Simulation summary

Compound  Symmetry  System  experiment  Functional  Remark  Result
BiIn₂Pt₉  P4/mmm, no. 123  -  -  r2SCAN meta-GGA  -  11 component of the elastic stiffness tensor in Voigt notation 271 GPa; 12 component of the elastic stiffness tensor in Voigt notation 176 GPa; 13 component of the elastic stiffness tensor in Voigt notation 175 GPa; 33 component of the elastic stiffness tensor in Voigt notation 267 GPa; 44 component of the elastic stiffness tensor in Voigt notation 68.3 GPa; 66 component of the elastic stiffness tensor in Voigt notation 70.3 GPa
SnTa₂TiS₈  P2/m, no. 10  -  -  r2SCAN+D3(BJ)  -  mean bond length between the Sn site and its 6 nearest neighbours 2.552 Å
SrGeTeO₆  P312, no. 149  -  -  r2SCAN meta-GGA  -  theoretical E_gap 4.00 eV
BeZn₃Te₄  I4̄2m, no. 121  -  -  HSE06 hybrid DFT  -  theoretical direct band gap 2.81 eV; theoretical E_gap with SO coupling 2.48 eV; theoretical min. direct gap (incl. SOC) 2.50 eV
amorphous Ge₀.₂₂Sb₀.₁₈Se₀.₆  -  -  -  r2SCAN with HSE06's shift  a learned potential made the glass; this method failed a lab check: Tauc gap, between like materials  theoretical optical gap E_opt from Tauc extrapolation 1.354 eV
CdI2-type tin(IV) selenide  -  -  formation enthalpy -124.7 kJ/mol (298 K)  MACE-MPA-0 (a learned potential that was trained on PBE), at its own relaxed structure and not DFT's  -  ΔH_f -0.36 eV atom⁻¹
2H-tungsten telluride  P6₃/mmc, no. 194  -  WTe2 (Pmn21): Young's modulus 149.1 GPa (monolayer)  r2SCAN+rVV10  -  shear modulus 32 GPa; Young's modulus 77 GPa
CdMg₅O₆  C2/m, no. 12  Cd-site vacancy  -  r2SCAN with HSE06 band edges  further charges may be stable  zero-phonon line energy E_ZPL for capture of an electron by the defect with charge -1 3.25 eV; reorganization energy for electron capture by the q = -1 defect 1.30 eV; average vibrational quantum for electron capture by a centre of charge -1 61 meV; lower limit of the Huang-Rhys parameter for electron capture at q = -1 21.4; classical energy barrier to non-radiative electron capture by the defect in charge state -1 0.74 eV; emission peak energy for radiative electron capture in charge state -1 1.95 eV
NiZr₄Si  I422, no. 97  -  -  r2SCAN meta-GGA  -  incompressibility 122 GPa
Ag₅Te₄  I4/m, no. 87  -  -  r2SCAN meta-GGA  -  position of the reflectivity dip 720 nm; reflectance at the dip 28 %
NiCoP  Pnma, no. 62  -  -  r2SCAN meta-GGA  -  partial DOS of Co 3d states at E_F per eV and Co atom 0.54; partial DOS of Ni 3d states at E_F per eV and Ni atom 0.17; partial DOS of P 3p states at E_F per eV and P atom 0.14
C₁₄H₁₆N₂O₂S  P1̄, no. 2  -  -  r2SCAN+rVV10 shifted to the HSE06 gap  -  direct absorption onset at α = 1 μm⁻¹ 3.85 eV; theoretical optical absorption onset relative to E_g 0.08 eV; direct absorption onset at α = 10 μm⁻¹ 3.86 eV; absorption coefficient at 589 nm from direct transitions 0.00 per μm; η_max of an ideal 0.5 μm thick solar cell (direct transitions only) 0.2 %
Ru₂ZnBa₆O₁₂  C2/m, no. 12  -  -  r2SCAN meta-GGA  -  mean onsite force constant of the barium atoms 108 N/m; mean onsite force constant of the zinc atoms 131 N/m; mean onsite force constant of the ruthenium atoms 525 N/m; mean onsite force constant of the oxygen atoms 144 N/m
Bi₂IrBa₅  Pnma, no. 62  -  -  r2SCAN+rVV10  -  partial DOS of Ba 5d states at E_F per eV and Ba atom 0.21; partial DOS of Ir 5d states at E_F per eV and Ir atom 0.066; partial DOS of Bi 6s states at E_F per eV and Bi atom 0.001; partial DOS of Bi 6p states at E_F per eV and Bi atom 0.041
In₂BBi₃  Cm, no. 8  -  -  HSE12s+SOC  -  theoretical E_gap 0.00 eV
In₅P₄Sb  Imm2, no. 44  -3.6% biaxial strain in the (100) plane  -  OFR2  -  V/N 25.9 Å3/atom